DFT results

We ran PBEsol+DMFT on Ni2AgCuIn2 in P3m1 and found that its Sommerfeld coefficient γ is 8.658 mJ/(mol K²).

Measurements on CrN (Fm-3m) find a heat capacity of 52.4 J/(mol K). When CrN in Cmcm is calculated with r2SCAN meta-GGA, the constant-volume heat capacity at 50 K is 1.4 J/(mol K), the constant-volume heat capacity at 100 K is 9.0 J/(mol K), the constant-volume heat capacity at 200 K is 25.4 J/(mol K), the constant-volume heat capacity at 298 K is 35.2 J/(mol K), the constant-volume heat capacity at 600 K is 45.4 J/(mol K) and the constant-volume heat capacity at 1000 K is 48.2 J/(mol K).

We ran PBEsol+DMFT on TiAgZnIn in P4mm, no. 99 and found that its Sommerfeld coefficient γ is 7.644 mJ/(mol K²).

We ran r2SCAN+rVV10 on La2Br5 in P2_1/m, no. 11 and found that its 50 K vibrational entropy is 51.1 J/(mol K), its 100 K vibrational entropy is 131.6 J/(mol K), its 200 K vibrational entropy is 239.4 J/(mol K), its 298 K vibrational entropy is 306.6 J/(mol K), its 600 K vibrational entropy is 427.0 J/(mol K) and its 1000 K vibrational entropy is 515.9 J/(mol K).

We ran PET-OMAD-S (machine-learned potential) on antiperovskite Sc3AlC and found that its average linear thermal expansion coefficient at room temperature is 7.796 ×10⁻⁶ K⁻¹, its Grüneisen constant γ at room temperature is 1.136, its isobaric heat capacity C_p at room temperature is 108.25 J/(mol K) and its entropy at 298.15 K is 118.60 J/(mol K).

We ran PBEsol+DMFT on V2Sn3Se10 in P-3m1 and found that its Sommerfeld coefficient γ is 95.03 mJ/(mol K²).

When W0.62N0.38 glass is calculated with r2SCAN meta-GGA (remark: a learned potential made the glass), the density of states at the Fermi level is 0.41 per eV per atom and the bare electronic specific heat coefficient is 1.17 ×10⁻⁴ k_B/K per atom.

We ran PBEsol+DMFT on Mg3Ti4Al in P4/mmm, no. 123 (in the Mg3Sc4Al lattice) and found that its Sommerfeld coefficient γ is 74.648 mJ/(mol K²).

We ran r2SCAN meta-GGA on ordered Mg0.5Hg0.5S in P3m1, no. 156 and found that its constant-volume heat capacity at 50 K is 15.2 J/(mol K), its constant-volume heat capacity at 100 K is 27.6 J/(mol K), its constant-volume heat capacity at 200 K is 41.0 J/(mol K), its constant-volume heat capacity at 298 K is 45.4 J/(mol K), its constant-volume heat capacity at 600 K is 48.8 J/(mol K) and its constant-volume heat capacity at 1000 K is 49.4 J/(mol K).

When VNi12Ga3 in P4/mmm is calculated with r2SCAN meta-GGA, the ΔE_hull is 0.0 meV atom⁻¹, the atomization energy per atom is 4.60 eV per atom, the density of states at the Fermi level is 0.53 per eV per atom, the band-structure Sommerfeld coefficient γ_band is 20.0 mJ/(mol K²) and the crystal density is 9.10 g cm⁻³.

We ran r2SCAN meta-GGA on CoZn6 in Cmmm, no. 65 and found that its ΔE_hull is 53 meV atom⁻¹, its atomization energy per atom is 1.95 eV per atom, its density of states at the Fermi level is 0.29 per eV per atom, its band-structure Sommerfeld coefficient γ_band is 4.83 mJ/(mol K²) and its crystal density is 7.57 g cm⁻³.

When AgIn with Zn substituted for 2 of the 10 Ag atoms is calculated with r2SCAN meta-GGA (remark: it fails the test of stability), the volume change on formation from the elements is -3.63 %, the Δ_fH is 0.0243 eV/atom and the formation energy relative to competing phases is 0.068 eV/atom.